DFT results

Within PBEsol+DMFT, Hf2Nb2CN2 (space group Imm2) is found to have an electronic heat capacity coefficient γ of 5.621 mJ/(mol K²). Within r2SCAN, NiAl co-doped with Fe (2 of 10 Ni sites) and Zn (2 of 10 Al sites) (remark: it fails the test of stability) is found to have a volume change on forming from the elements of -10.9 %, a heat of formation of -0.492 eV/atom and an energy above competing phases of 0.055 eV/atom. V₂WTe₆ (vanadium tungsten telluride) (space group C2/m) was studied in r²SCAN+rVV10, where its energy above hull equals 131 meV/atom, its cohesive energy equals 3.97 eV/atom, its states at Fermi level equals 0.16 per eV per atom, its unenhanced Sommerfeld coefficient equals 3.33 mJ/(mol K²), its density equals 7.45 g/cm³ and its formation energy with spin-orbit coupling equals -0.263 eV/atom. Hf₂TcZn intermetallic (space group Fm3̄m) was studied in ab initio molecular dynamics (r²SCAN, at a learned potential's melting point), where its heat of fusion by ab initio dynamics equals 122.0 kJ/mol, its change of volume on melting equals 5.9 %, its volume of the crystal at the calculated melting point, by ab initio dynamics equals 18.39 Å³ per atom, its density of the melt at the calculated melting point, by ab initio dynamics equals 11.09 g/cm³, its mean diffusion coefficient of the melt's atoms at the calculated melting point, by ab initio dynamics equals 0.8 10⁻⁵ cm²/s and its density of states at the Fermi level of the melt at the calculated melting point, by ab initio dynamics equals 0.79 per eV and atom.